First-principles data

At the r²SCAN level, KCoGa2 [Cmme, no. 67] shows a magnetic moment of 0.00 μB per atom.

According to r²SCAN, TlCrS2 [R3m, no. 160] has a magnetic moment of 0.75 μB per atom. In experiments on TlCrS2 (phase not stated), the saturation moment per atom is 0.497 μB (powder, 3 K).